DFT results

Crystal & Symmetry & measured & Theory & Remark & Result \\
\hline
Fr$_3$La(AsO$_4$)$_2$ & P$\bar{3}$m1 & - & DFT (r2SCAN) & - & ΔE$_{hull}$ 0.0 meV per atom; ρ 6.15 g cm⁻³; formation energy with SOC -2.155 eV/atom \\
K6Po2Se & Immm & - & r2SCAN+rVV10 & - & ΔE$_{hull}$ 13 meV per atom; atomisation energy per atom 2.59 eV/atom; ρ 3.08 g cm⁻³; formation energy with SOC -1.085 eV/atom \\
Rb$_2$Rh$_3$Se$_4$ & Fmmm & - & r2SCAN+rVV10 & - & ΔE$_{hull}$ 27 meV per atom; atomisation energy per atom 4.05 eV/atom; ρ 5.83 g cm⁻³ \\
Ba5Sb4 & Cmce & Ba5Sb4 (Gd5Si4 type, Pnma): density 5.37 g/cm³ (X-ray density, X-ray diffraction) & r2SCAN+rVV10 & - & ΔE$_{hull}$ 0.0 meV per atom; atomisation energy per atom 3.79 eV/atom; ρ 5.32 g cm⁻³; formation energy with SOC -1.319 eV/atom \\
Tb5DyN6 & C2/m & - & DFT (r2SCAN) & 4f levels left out & ΔE$_{hull}$ 1 meV per atom; ρ 9.68 g cm⁻³ \\
Ba2PtPuO6 & C2/m & - & DFT (r2SCAN) & - & ΔE$_{hull}$ 24 meV per atom; atomisation energy per atom 5.54 eV/atom; ρ 8.26 g cm⁻³; formation energy with SOC -2.584 eV/atom \\
Cs$_2$HfCl$_2$F$_4$ & C2/m & - & r2SCAN+rVV10 & - & ΔE$_{hull}$ 57 meV per atom; atomisation energy per atom 4.88 eV/atom; ρ 4.60 g cm⁻³; formation energy with SOC -3.278 eV/atom \\
KTlMn$_2$Cl$_6$ & C2/c & - & r2SCAN+U+rVV10 & - & ΔE$_{hull}$ 90 meV per atom; ρ 3.23 g cm⁻³; formation energy with SOC -1.591 eV/atom \\
CsSrZnCl$_5$ & C2/c & - & r2SCAN+rVV10 & - & ΔE$_{hull}$ 69 meV per atom; atomisation energy per atom 3.57 eV/atom; ρ 2.92 g cm⁻³ \\
CsLiPtCl$_6$ & P312 & - & r2SCAN+rVV10 & - & ΔE$_{hull}$ 78 meV per atom; atomisation energy per atom 3.22 eV/atom; ρ 3.42 g cm⁻³; formation energy with SOC -1.408 eV/atom \\
LiCdSbF6 & P312 & - & DFT (r2SCAN) & - & ΔE$_{hull}$ 103 meV per atom; atomisation energy per atom 3.71 eV/atom; ρ 4.78 g cm⁻³; formation energy with SOC -2.535 eV/atom \\
Ag$_5$HgCl$_{12}$ & P$\bar{1}$ & - & r2SCAN+rVV10 & - & ΔE$_{hull}$ 18 meV per atom; atomisation energy per atom 2.40 eV/atom; ρ 4.41 g cm⁻³; formation energy with SOC -0.601 eV/atom \\
Ba$_2$WO$_5$ & Pnma & - & DFT (r2SCAN) & - & ΔE$_{hull}$ 0.0 meV per atom; atomisation energy per atom 6.23 eV/atom; ρ 7.28 g cm⁻³; formation energy with SOC -2.944 eV/atom \\
KBa3IrO6 & R-3c & - & DFT (r2SCAN) & - & ΔE$_{hull}$ 0.0 meV per atom; atomisation energy per atom 5.03 eV/atom; ρ 6.59 g cm⁻³; formation energy with SOC -2.211 eV/atom \\
Pb$_2$HgI$_4$ & R$\bar{3}$m & - & r2SCAN+rVV10 & - & ΔE$_{hull}$ 57 meV per atom; atomisation energy per atom 2.39 eV/atom; ρ 6.33 g cm⁻³; formation energy with SOC -0.484 eV/atom \\
Sr$_2$Y$_2$Cu$_2$O$_7$ & Ima2 & - & DFT (r2SCAN) & - & ΔE$_{hull}$ 75 meV per atom; atomisation energy per atom 5.65 eV/atom; ρ 5.60 g cm⁻³ \\
FeSc$_2$TiO$_6$ & P1 & - & r2SCAN+U & - & ΔE$_{hull}$ 24 meV per atom; ρ 4.32 g cm⁻³ \\
Sr$_2$MgGe$_2$O$_7$ melilite & - & - & DFT (r2SCAN) & - & ΔE$_{hull}$ 0.0 meV per atom; atomisation energy per atom 5.36 eV/atom; ρ 4.27 g cm⁻³ \\
Na2PtSe2 & Cmc21 & - & DFT (r2SCAN) & - & ΔE$_{hull}$ 0.0 meV per atom; atomisation energy per atom 3.55 eV/atom; ρ 5.88 g cm⁻³; formation energy with SOC -0.952 eV/atom \\
BaPb$_3$Ti$_4$O$_{12}$ & Pmm2 & - & DFT (r2SCAN) & - & ΔE$_{hull}$ 4 meV per atom; atomisation energy per atom 5.92 eV/atom; ρ 7.26 g cm⁻³; formation energy with SOC -2.708 eV/atom \\
MgGeF6 & P312 & - & DFT (r2SCAN) & - & ΔE$_{hull}$ 23 meV per atom; atomisation energy per atom 4.47 eV/atom; ρ 3.97 g cm⁻³ \\
Ag$_3$ClF$_2$ & Pmmn & - & DFT (r2SCAN) & - & ΔE$_{hull}$ 3 meV per atom; atomisation energy per atom 2.93 eV/atom; ρ 6.61 g cm⁻³ \\
Cs$_3$Cr$_2$O$_8$H & C2/m & - & DFT (r2SCAN) & - & ΔE$_{hull}$ 3 meV per atom; atomisation energy per atom 4.43 eV/atom; ρ 3.94 g cm⁻³ \\
spinel magnesium cobaltite & - & - & r2SCAN+U & - & ΔE$_{hull}$ 0.0 meV per atom; ρ 5.18 g cm⁻³ \\